DFT results

Q: What does r2SCAN, harmonic, at constant volume give for InAsO<sub>3</sub> (R3m)?
A: The harmonic phonon specific heat C<sub>ph</sub> at 298 K using the r2SCAN functional is 96.5 J/(mol K).

Task: estimate the r2SCAN, harmonic, at constant volume result for NaBaAlWO6 (P4/nmm).
Answer: harmonic phonon specific heat C<sub>ph</sub> at 298 K using the r2SCAN functional 192 J/(mol K)

When Al2TiO5 (Cmcm) is measured, the heat capacity is 136.4 J/(mol K) (298 K).
Task: estimate the r2SCAN, harmonic, at constant volume result for aluminum titanate (Al2TiO5) (Pnma).
Answer: harmonic phonon specific heat C<sub>ph</sub> at 298 K using the r2SCAN functional 135.2 J/(mol K)

Q: What does r2SCAN, harmonic, at constant volume give for magnesium orthotellurate (Mg3TeO6) (R3)?
A: The harmonic phonon specific heat C<sub>ph</sub> at 298 K using the r2SCAN functional is 179 J/(mol K).